{"compound": "tetragonal Zr2Zn2Ga intermetallic", "space_group": "P4/mbm", "method": "r2SCAN meta-GGA", "bare Drude plasma energy [eV]": 3.26, "minimum unscreened ħω_p over polarizations [eV]": 2.85, "lowest-energy plasmon [eV]": 15.15, "solar absorptance α_s (opaque) [%]": 46, "visible light transmittance of a 10 nm film [%]": 20, "hyperbolic bandwidth [eV]": 0.00}
{"compound": "CdS(0001) with a RuO2 overlayer", "method": "r2SCAN meta-GGA", "interfacial energy γ [J/m²]": 0.381}
{"compound": "Na2VOF5", "space_group": "P1", "method": "r2SCAN meta-GGA", "3d orbital population per V atom (occupied states)": 2.7, "mean energy of the filled vanadium 3d states measured from the valence band edge [eV]": -3.16, "2p orbital population per O atom (occupied states)": 4.6, "mean energy of the filled oxygen 2p states measured from the valence band edge [eV]": -1.23, "2p orbital population per F atom (occupied states)": 5.6, "mean energy of the filled fluorine 2p states measured from the valence band edge [eV]": -1.82}
{"compound": "cubic rubidium auride", "space_group": "Fm-3m", "method": "HSE06 hybrid DFT", "theoretical E_g^dir [eV]": 2.65, "bandgap calculated with spin–orbit coupling (SOC) [eV]": 2.60}
{"compound": "rhombohedral antimony(III) telluride", "space_group": "R-3m", "system": "121Sb Mössbauer effect", "method": "r2SCAN+rVV10", "Sb IS vs. InSb [mm/s]": -6.12, "quadrupolar coupling constant at the Sb nucleus [mm/s]": -0.43, "antimony electric field gradient (V_zz) [×10²¹ V/m²]": 0.98, "(V_xx − V_yy)/V_zz at the Sb site": 0.00}
{"compound": "rhombohedral ScAs3Se6", "space_group": "R3m", "method": "GW (G₀W₀@PBEsol)", "theoretical min. direct gap [eV]": 0.959}
{"compound": "monoclinic VFe2NiPt intermetallic", "space_group": "P2/m", "system": "superlattice period 1 + 1", "method": "DFT (PBEsol)", "remark": "doubtful", "near-Fermi-level density of states (DOS, window half-width ≈ 0.4 eV) [states/eV per atom]": 1.128, "spin polarisation of the electronic states near the Fermi level [%]": -23.94, "highest spin magnetic moment among all atomic sites [μ_B]": 2.328}
{"compound": "tetragonal dicobalt boride", "space_group": "I4/mcm", "method": "r2SCAN meta-GGA", "ε′(633 nm)": -1.2, "ε_2 at 633 nm": 22}